Calculated properties

With r²SCAN with HSE06 band edges, we obtain for a Mg interstitial (Mg_i) in bridgmanite (magnesium metasilicate) (at the allowed chemical potentials that minimize its formation energy) (remark: further charges may be stable) a formation energy at the VBM for charge state +2 of -1.25 eV and a formation energy at the VBM for charge state +1 of 4.27 eV.

With r²SCAN with HSE06 band edges, we obtain for iridium oxide/β-Ga2O3 (100) (remark: this method failed its lab check) an n-SBH of 1.76 eV and a p-SBH of 2.43 eV.

With r²SCAN+rVV10, we obtain for Ba(NH3)2S2 (P-1) a volume per atom of 12.9 Å³ per atom.

With r2SCAN, we obtain for orthorhombic LaYNiPt (Amm2) a R at λ = 450 nm of 50 %, a R at λ = 550 nm of 52 %, a R at λ = 633 nm of 53 % and a R at λ = 650 nm of 53 %.